DFT results

Task: estimate the r2SCAN result for Cr3Ni12Cu in P4/mmm.
Answer: product of resistivity and electron mean free path along the least favourable axis 29.6 ×10⁻¹⁶ Ω m² and current spin polarization 7 %

Task: estimate the r2SCAN result for monoclinic MgPd4Bi in C2/m.
Answer: product of resistivity and electron mean free path along the least favourable axis 14.2 ×10⁻¹⁶ Ω m²

Q: What does r2SCAN give for rhombohedral Ba2FeIr3O12 in R-3m?
A: The product of resistivity and electron mean free path along the least favourable axis is 71.6 ×10⁻¹⁶ Ω m² and the current spin polarization is -88 %.

Task: estimate the r2SCAN result for hexagonal LuRh3B2 in P6/mmm.
Answer: product of resistivity and electron mean free path along the least favourable axis 30.6 ×10⁻¹⁶ Ω m²

Task: estimate the r2SCAN result for Sc2Pt2Si in C2/c.
Answer: product of resistivity and electron mean free path along the least favourable axis 45.8 ×10⁻¹⁶ Ω m²

Q: What does r2SCAN give for monoclinic LaIrPdSn2 in P2_1/m?
A: The product of resistivity and electron mean free path along the least favourable axis is 33.1 ×10⁻¹⁶ Ω m².

Task: estimate the r2SCAN result for monoclinic Zr2Au in C2/m.
Answer: product of resistivity and electron mean free path along the least favourable axis 20.5 ×10⁻¹⁶ Ω m²

Task: estimate the r2SCAN result for FePt in I41/amd.
Answer: product of resistivity and electron mean free path along the least favourable axis 10.8 ×10⁻¹⁶ Ω m² and current spin polarization 59 %

Q: What does r2SCAN give for tetragonal TaNi4P2 in P4_2/mnm?
A: The product of resistivity and electron mean free path along the least favourable axis is 16.8 ×10⁻¹⁶ Ω m².

Q: What does r2SCAN give for SrLaNi10 in Pmmm?
A: The product of resistivity and electron mean free path along the least favourable axis is 16.1 ×10⁻¹⁶ Ω m² and the current spin polarization is 18 %.

Q: What does r2SCAN give for Ti10Si3As3 in P-62m?
A: The product of resistivity and electron mean free path along the least favourable axis is 41.3 ×10⁻¹⁶ Ω m².

Q: What does r2SCAN give for hexagonal HfZrCu2Ga2 in P-6m2?
A: The product of resistivity and electron mean free path along the least favourable axis is 56.2 ×10⁻¹⁶ Ω m².

Task: estimate the r2SCAN result for monoclinic LuRuGa2 in P2_1/m.
Answer: product of resistivity and electron mean free path along the least favourable axis 23.9 ×10⁻¹⁶ Ω m²

Task: estimate the r2SCAN result for monoclinic Sc4CPS2 in P2/m.
Answer: product of resistivity and electron mean free path along the least favourable axis 23.6 ×10⁻¹⁶ Ω m²

Q: What does r2SCAN give for tetragonal VNi15Al4 in P4/mmm?
A: The product of resistivity and electron mean free path along the least favourable axis is 50.9 ×10⁻¹⁶ Ω m² and the current spin polarization is 22 %.

Q: What does r2SCAN give for tetragonal CaRu2SiAs in I4mm?
A: The product of resistivity and electron mean free path along the least favourable axis is 16.9 ×10⁻¹⁶ Ω m².

Q: What does r2SCAN give for orthorhombic Y2CuZn5 in Cmcm?
A: The product of resistivity and electron mean free path along the least favourable axis is 30.3 ×10⁻¹⁶ Ω m².

Task: estimate the r2SCAN+rVV10 result for Sr2GaSnTe5 in Cmc21.
Answer: product of resistivity and electron mean free path along the least favourable axis 276 ×10⁻¹⁶ Ω m²

Task: estimate the r2SCAN+rVV10 result for orthorhombic Ba2AlSnSe5 in Cmc2_1.
Answer: product of resistivity and electron mean free path along the least favourable axis 69.9 ×10⁻¹⁶ Ω m²

Q: What does r2SCAN give for hexagonal Ti4AuInN2 in P-6m2?
A: The product of resistivity and electron mean free path along the least favourable axis is 31.2 ×10⁻¹⁶ Ω m².

Q: What does r2SCAN give for orthorhombic MnCoGe in Ima2?
A: The product of resistivity and electron mean free path along the least favourable axis is 50.7 ×10⁻¹⁶ Ω m² and the current spin polarization is 77 %.

Q: What does r2SCAN give for Ca2IrPt3Ga4 in P-4m2?
A: The product of resistivity and electron mean free path along the least favourable axis is 24.9 ×10⁻¹⁶ Ω m².

Q: What does r2SCAN give for triclinic Pr8B7Cl7 in P-1?
A: The product of resistivity and electron mean free path along the least favourable axis is 386 ×10⁻¹⁶ Ω m².

Q: What does r2SCAN give for rhombohedral La3Ni7B2 in R-3m?
A: The product of resistivity and electron mean free path along the least favourable axis is 16.6 ×10⁻¹⁶ Ω m².

Q: What does r2SCAN give for tetragonal Sc2Au3 in I4/mmm?
A: The product of resistivity and electron mean free path along the least favourable axis is 16.7 ×10⁻¹⁶ Ω m².

Task: estimate the r2SCAN result for orthorhombic Sc3Hf2Al3 in Immm.
Answer: product of resistivity and electron mean free path along the least favourable axis 130 ×10⁻¹⁶ Ω m²

Q: What does r2SCAN give for monoclinic NaZr2F8 in C2/m?
A: The product of resistivity and electron mean free path along the least favourable axis is 756 ×10⁻¹⁶ Ω m² and the current spin polarization is 100 %.

Q: What does r2SCAN give for ScHf3Zr4N8 in R-3m?
A: The product of resistivity and electron mean free path along the least favourable axis is 11.2 ×10⁻¹⁶ Ω m².

Task: estimate the r2SCAN result for tetragonal Ba2Zn7In in P-4m2.
Answer: product of resistivity and electron mean free path along the least favourable axis 23.8 ×10⁻¹⁶ Ω m²

Task: estimate the r2SCAN result for tetragonal Ti3NbIn2 in P4/mmm.
Answer: product of resistivity and electron mean free path along the least favourable axis 107 ×10⁻¹⁶ Ω m²

Task: estimate the r2SCAN result for Ag6Al in I4/mmm.
Answer: product of resistivity and electron mean free path along the least favourable axis 12.5 ×10⁻¹⁶ Ω m²

Q: What does r2SCAN+rVV10 give for Y2ScSe4 in Imma?
A: The product of resistivity and electron mean free path along the least favourable axis is 32.4 ×10⁻¹⁶ Ω m².